First-principles data

r²SCAN+rVV10 run on KSnS3 [#2] finished: unit cell volume = 262.3 Å³, number of atoms in the cell = 10
MACE-MPA-0 (machine-learned potential) run on ordered Sn0.5Ge0.5S [#166] finished: unit-cell volume (hexagonal axes, 12 atoms) = 270.8 Å³
SevenNet-0 (machine-learned potential) run on Hf5Ni3 [#123] finished: volume of the conventional unit cell = 140.6 Å³, number of formula units Z = 1
DFT (r2SCAN) run on Na2CrTi2Se6 [#2] finished: unit cell volume = 247.4 Å³, number of formula units Z = 1